Computed values

Formula  Symmetry  System  Method  Surface energy [J/m2]
Ag2CO3  P21/m  (100) surface  DFT-r2SCAN  0.34
Zr3TiSn4O12  Pm  (010) surface  DFT-r2SCAN  1.08
AcAgO2  R-3m  (01-12) surface  DFT-r2SCAN  0.55
CoSn  P213  (110) surface  DFT-r2SCAN  0.80
CsTiO6I  P312  (11-20) surface, 5.2 Å film  DFT-HSE06  0.44
CdRb2O2(211) surface  Pbcn  -  DFT-r2SCAN  0.39
Be4Ba4Si19(100) surface  I-43m  -  DFT-r2SCAN  1.16
ordered AlP0.25As0.75(11-20) surface  P3m1  7.9 Å film  DFT-HSE06  0.75